crystal	space group	method	result
SrCaSn6	R-3m	r²SCAN	imaginary part of the dielectric constant due to interband transitions at 3 eV 10; imaginary part of the dielectric constant due to interband transitions at 5 eV 5.3
TaNiSe3	P21/m	r²SCAN+rVV10	imaginary part of the dielectric constant due to interband transitions at 0.5 eV 34; imaginary part of the dielectric constant due to interband transitions at 0.75 eV 24; imaginary part of the dielectric constant due to interband transitions at 1 eV 12; imaginary part of the dielectric constant due to interband transitions at 1.25 eV 10; imaginary part of the dielectric constant due to interband transitions at 1.5 eV 9.2; imaginary part of the dielectric constant due to interband transitions at 2 eV 13